{"formula": "zincblende gallium antimonide", "sg": "F-43m", "case": "free carriers (electrons)", "xc": "r2SCAN + spin-orbit coupling", "remark": "The undoped crystal's own electrons and holes change the coefficient by 10 μV/K or more up to 10¹⁸ per cm³ at 600 K and up to 10¹⁹ at 900 K, and the second set's often at heavier doping and lower temperature too. Those values hang on the gap, and on giving electrons and holes the same relaxation time. r2SCAN usually makes a gap too narrow. HSE06 gives these bands a gap of 0.66 eV", "Seebeck coefficient at 300 K (doping 1e+18 per cm³) [μV/K]": -143, "Seebeck coefficient at 300 K (doping 1e+19 per cm³) [μV/K]": -164, "Seebeck coefficient at 300 K (doping 1e+20 per cm³) [μV/K]": -78}
{"formula": "ordered Mg0.5Zn0.5Te", "sg": "Cm", "case": "hole-type charge carriers", "xc": "r2SCAN + spin-orbit coupling", "Seebeck coefficient at 300 K (doping 1e+18 per cm³) [μV/K]": 475, "Seebeck coefficient at 300 K (doping 1e+19 per cm³) [μV/K]": 287, "Seebeck coefficient at 300 K (doping 1e+20 per cm³) [μV/K]": 136, "Seebeck coefficient at 300 K (doping 1e+21 per cm³) [μV/K]": 37}
{"formula": "InS2Sc", "sg": "R-3m", "case": "hole-type charge carriers", "xc": "r2SCAN + spin-orbit coupling", "remark": "The undoped crystal's own electrons and holes change the coefficient by 10 μV/K or more up to 10¹⁸ per cm³ at 600 K and up to 10¹⁹ at 900 K, and the second set's often at heavier doping and lower temperature too. Those values hang on the gap, and on giving electrons and holes the same relaxation time. r2SCAN usually makes a gap too narrow. HSE06 gives these bands a gap of 0.82 eV", "Seebeck coefficient at 300 K (doping 1e+18 per cm³) [μV/K]": 376, "Seebeck coefficient at 300 K (doping 1e+19 per cm³) [μV/K]": 188, "Seebeck coefficient at 300 K (doping 1e+20 per cm³) [μV/K]": 56}
{"formula": "Rh2O3(II)-type indium oxide", "case": "free carriers (electrons)", "xc": "HSE06 + spin-orbit coupling", "Seebeck coefficient at 300 K (doping 1e+18 per cm³) [μV/K]": -286, "Seebeck coefficient at 300 K (doping 1e+19 per cm³) [μV/K]": -115, "Seebeck coefficient at 300 K (doping 1e+20 per cm³) [μV/K]": -29}
{"formula": "FLaO3Si", "sg": "P-62c", "case": "hole-type charge carriers", "xc": "HSE06 + spin-orbit coupling", "Seebeck coefficient at 300 K (doping 1e+18 per cm³) [μV/K]": 689, "Seebeck coefficient at 300 K (doping 1e+19 per cm³) [μV/K]": 491, "Seebeck coefficient at 300 K (doping 1e+20 per cm³) [μV/K]": 295, "Seebeck coefficient at 300 K (doping 1e+21 per cm³) [μV/K]": 118}
{"formula": "PrNbO4", "sg": "C2/c", "case": "holes", "xc": "HSE", "Seebeck coefficient at 300 K (doping 1e+18 per cm³) [μV/K]": 665, "Seebeck coefficient at 300 K (doping 1e+19 per cm³) [μV/K]": 468, "Seebeck coefficient at 300 K (doping 1e+20 per cm³) [μV/K]": 275, "Seebeck coefficient at 300 K (doping 1e+21 per cm³) [μV/K]": 107}
{"formula": "molybdenum trioxide", "sg": "Pnma", "case": "hole-type charge carriers", "xc": "HSE06 + spin-orbit coupling", "Seebeck coefficient at 300 K (doping 1e+18 per cm³) [μV/K]": 724, "Seebeck coefficient at 300 K (doping 1e+19 per cm³) [μV/K]": 527, "Seebeck coefficient at 300 K (doping 1e+20 per cm³) [μV/K]": 336, "Seebeck coefficient at 300 K (doping 1e+21 per cm³) [μV/K]": 164}
{"formula": "ordered Hf0.5Zr0.5O2", "sg": "P-4m2", "case": "hole-type charge carriers", "xc": "r2SCAN + spin-orbit coupling", "Seebeck coefficient at 300 K (doping 1e+18 per cm³) [μV/K]": 780, "Seebeck coefficient at 300 K (doping 1e+19 per cm³) [μV/K]": 581, "Seebeck coefficient at 300 K (doping 1e+20 per cm³) [μV/K]": 384, "Seebeck coefficient at 300 K (doping 1e+21 per cm³) [μV/K]": 197}